Computed values

Y7PdS5 [Cmcm]
functional: DFT-r2SCAN
E_hull: 1 meV/atom
cohesive energy: 5.58 eV atom⁻¹
Fermi-level density of states: 0.44 per eV per atom
bare linear specific-heat coefficient γ_b: 13.7 mJ/(mol K²)
D_calc: 5.02 g/cc

AuRhO2 [R-3m]
functional: DFT-PBEsol
S_298.15: 86.48 J/(mol K)

Mg14CoVO16 [Pmmm]
functional: r2SCAN+U
S_vib at 50 K: 6 J/(mol K)
S_vib at 100 K: 48 J/(mol K)
S_vib at 200 K: 243 J/(mol K)
S_vib at 298 K: 451 J/(mol K)
S_vib at 600 K: 925 J/(mol K)
S_vib at 1000 K: 1315 J/(mol K)

PdCrO2 delafossite
functional: r2SCAN+U
Cv (T = 50 K): 10.8 J/(mol K)
Cv (T = 100 K): 28.4 J/(mol K)
Cv (T = 200 K): 56.0 J/(mol K)
Cv (T = 298 K): 73.2 J/(mol K)
Cv (T = 600 K): 91.6 J/(mol K)
Cv (T = 1000 K): 96.8 J/(mol K)

Ca5P3 [P6_3/mcm]
functional: DFT-r2SCAN
E_hull: 0.0 meV/atom
cohesive energy: 3.84 eV atom⁻¹
Fermi-level density of states: 0.05 per eV per atom
bare linear specific-heat coefficient γ_b: 0.96 mJ/(mol K²)
D_calc: 2.46 g/cc

Co3Pd4Ni [Pmm2], -1% strain applied along the [010] axis
functional: PBEsol+DMFT
γ: 287.84 mJ/(mol K²)

HoRu3B2 [P6/mmm]
functional: DFT-r2SCAN
E_hull: 0.0 meV/atom
Fermi-level density of states: 0.59 per eV per atom
bare linear specific-heat coefficient γ_b: 8.34 mJ/(mol K²)
D_calc: 10.45 g/cc

Na4Li5(BO3)3 [C2/c]
functional: DFT-r2SCAN
S_vib at 50 K: 17 J/(mol K)
S_vib at 100 K: 80 J/(mol K)
S_vib at 200 K: 225 J/(mol K)
S_vib at 298 K: 351 J/(mol K)
S_vib at 600 K: 638 J/(mol K)
S_vib at 1000 K: 884 J/(mol K)

NbPd2Au [Pm]
functional: DFT-r2SCAN
E_hull: 25 meV/atom
cohesive energy: 4.86 eV atom⁻¹
Fermi-level density of states: 0.57 per eV per atom
bare linear specific-heat coefficient γ_b: 5.32 mJ/(mol K²)
D_calc: 13.09 g/cc
DFT+SOC formation energy: -0.356 eV atom⁻¹

Sc4RuRh2Sn [R-3m]
functional: DFT-r2SCAN
E_hull: 78 meV/atom
cohesive energy: 5.38 eV atom⁻¹
Fermi-level density of states: 0.37 per eV per atom
bare linear specific-heat coefficient γ_b: 7.04 mJ/(mol K²)
D_calc: 7.01 g/cc
DFT+SOC formation energy: -0.811 eV atom⁻¹

Ta3Ru [Pm-3n]
functional: DFT-r2SCAN
lowest q = 0 optical phonon frequency ν_opt (minus sign if imaginary): 101.7 cm⁻¹
orientation-averaged linear thermal expansion coefficient α_L(300 K): 5.541 ppm/°C
Grüneisen constant γ at 300 K: 1.708
isobaric heat capacity at 300 K: 97.84 J/(mol K)
S_298.15: 142.36 J/(mol K)

Zr2NiIr2CuAl2 [P-4m2]
functional: DFT-r2SCAN
E_hull: 48 meV/atom
cohesive energy: 5.92 eV atom⁻¹
Fermi-level density of states: 0.33 per eV per atom
bare linear specific-heat coefficient γ_b: 6.24 mJ/(mol K²)
D_calc: 10.04 g/cc
DFT+SOC formation energy: -0.745 eV atom⁻¹